Within PBE+D3, monoclinic Ag2CO3 is found to have a conventional cell volume of 155.6 Å³, a number of atoms in the cell of 12 and a volume per atom of 12.97 Å³.
Mo3 Nb1 W1 in Fmm2 was studied in PBEsol, where its volume of the conventional unit cell equals 315.7 Å³ and its number of formula units Z equals 4.
Within r²SCANh, Bi5 La3 O40 Tc8 in P1 is found to have a unit cell volume (Z = 1) of 893.8 Å³.
Bi1 Cd1 In1 Te1 in R3m was studied in PBEsol0, where its unit-cell volume (hexagonal axes) equals 424.7 Å³ and its number of atoms in the cell equals 12.
Within r2SCAN, zinc-blende ZnS in F-43m is found to have a cell volume (Z = 4) of 156.5 Å³.
MgZn5Se2Te4 in P3m1 was studied in PET-OMat-S (machine-learned potential), where its unit cell volume (Z = 1) equals 340.0 Å³.
Sn3Ge2Si in Imm2 was studied in PET-OMat-S (machine-learned potential), where its cell volume equals 348.9 Å³ and its number of atoms in the cell equals 12.
Within r²SCAN+rVV10, Ac1 Se4 Tl2 Y1 in P2/m is found to have a unit cell volume of 249.8 Å³ and a number of atoms in the cell of 8.